DFT results

Calculations on Sr₃PbO₄ [I4̄3m, #217] (start: r²SCAN, carriers: holes) with G0W0@r²SCAN, with spin-orbit coupling where it matters, averaged at 300 K, over all directions yield a direction-averaged hole mass from G0W0 of 0.28 m_e. Calculations on GaAl2N3 [Cm] with G0W0@r²SCAN, with spin-orbit coupling where it matters, averaged at 300 K, over all directions yield a direction-averaged hole mass from G0W0 of 1.93 m_e.